Computed values

[SevenNet-l3i5 (machine-learned potential)] Zn5S4Te [I-4m2]: unit cell volume = 439.8 Å³, number of atoms in the cell = 20
[CHGNet 0.3.0+D3(BJ) (machine-learned potential)] WMoS4 [P-3m1]: unit cell volume (12 atoms) = 211.5 Å³, volume per atom = 17.63 Å³
[SevenNet-l3i5+D3(BJ) (machine-learned potential)] Sc3GaO6 [R-3]: unit cell volume (hexagonal axes, 60 atoms) = 689.7 Å³, volume per atom = 11.49 Å³
[r²SCAN] TiMo3 [P4/mmm]: unit cell volume (4 atoms) = 62.61 Å³
[r²SCAN] Au2CuInBi [P3m1]: unit cell volume (5 atoms) = 105.6 Å³
[WC] Y3TiO6 [P-62m]: unit cell volume = 169.0 Å³, number of atoms in the cell = 10, volume per atom = 16.90 Å³
[SevenNet-l3i5 (machine-learned potential)] AgCd2GaO4 [I-42m]: unit cell volume (16 atoms) = 249.0 Å³, volume per atom = 15.56 Å³
[HSE06] Sr4Bi2S [I4/mmm]: unit cell volume (14 atoms) = 530.4 Å³
[rVV10] SiP [R3m]: unit cell volume (hexagonal axes, 12 atoms) = 251.8 Å³
[r2SCAN+rVV10] Ba3Os2O7 [I4/mmm]: unit cell volume (Z = 2) = 344.2 Å³
[revPBE] γ-Ge3N4: unit cell volume = 583.3 Å³, number of formula units Z = 8
[HSE06] Be4Te3O [P-43m]: unit cell volume (8 atoms) = 139.6 Å³